First-principles data

We ran r2SCAN meta-GGA on Pt₂InSe₃ (P3̄m1) and found that its unscreened plasma energy of free electrons is 2.45 eV, its least unscreened plasma energy over polarisations is 2.33 eV, its lowest plasmon is 18.94 eV, its sunlight absorbed by an opaque piece is 49 %, its daylight through a 10 nm film is 29 % and its width of hyperbolic range is 0.00 eV.